Calculated properties

- Cs2CuSb (Cmcm): HSEsol ρ_calc 4.38 g/cm3, E_compound − E_competing phases 124 meV per atom
- Ge3As2Te6 (R-3m): optB86b-vdW ρ_calc 6.29 g/cm3, E_compound − E_competing phases 7 meV per atom [measured: density = 6.29 g/cm³ (trigonal, X-ray density)]
- LiTi2Tc (P4/mmm): r²SCAN ρ_calc 5.18 g/cm3, cohesive energy of the solid 4.40 eV atom⁻¹, DOS(E_F) 0.876 per eV per atom
- beta-MgPd3: PBEsol ρ_calc 9.572 g/cm3, ⟨d_NN⟩ 2.762 Å, a-axis length 3.906 Å, mean Mg-site bond distance (CN = 12) 2.762 Å
- O9P2Si2 (#2): r²SCAN ρ_calc 3.10 g/cm3, E_compound − E_competing phases 59 meV per atom, cohesive energy of the solid 5.78 eV atom⁻¹
- AgScSe2 (#164): r2SCAN+rVV10 ρ_calc 6.00 g/cm3, cohesive energy of the solid 4.47 eV atom⁻¹ [measured: AgScSe2 (orthorhombic, AgErSe2 type, P212121): density = 5.33 g/cm³ (X-ray density)]
- F3OTa (#19): r2SCAN+rVV10 ρ_calc 5.81 g/cm3, E_compound − E_competing phases 125 meV per atom, cohesive energy of the solid 6.09 eV atom⁻¹
- Mg5N3O3Ta (#12): r2SCAN+rVV10 ρ_calc 5.52 g/cm3, E_compound − E_competing phases 13 meV per atom, cohesive energy of the solid 5.55 eV atom⁻¹
- O3Pb2Sr (#198): r²SCAN ρ_calc 6.99 g/cm3, E_compound − E_competing phases 159 meV per atom, cohesive energy of the solid 4.32 eV atom⁻¹
- KMnO2 (#12): PBEsol ρ_calc 4.02 g/cm3
- O6Se2Th (#15): r2SCAN+rVV10 ρ_calc 5.77 g/cm3, E_compound − E_competing phases 21 meV per atom, cohesive energy of the solid 5.20 eV atom⁻¹
- KLaS2 (#166): r²SCAN ρ_calc 3.45 g/cm3, E_compound − E_competing phases -127 meV per atom, cohesive energy of the solid 4.87 eV atom⁻¹